Computed values

Within derived from G0W0@r²SCAN, CaY₂GeCl₄ in P3̄m1, trigonal (gap: G0W0, wavelength: 1064, thickness: 500) is found to have a theoretical band gap by G0W0 of 0.93 eV.
Within G0W0@r²SCAN, PbZrSi₂O₈ in C2/m, monoclinic is found to have a theoretical band gap by G0W0 of 3.54 eV.
Li₂Er₈H₈S₉ in R3̄m, rhombohedral was studied in G0W0@r²SCAN (remark: 4f levels left out), where its theoretical band gap by G0W0 equals 3.05 eV.
stibioclaudetite (SbAsO3) in P21/c was studied in G0W0@r²SCAN, where its theoretical band gap by G0W0 equals 5.12 eV.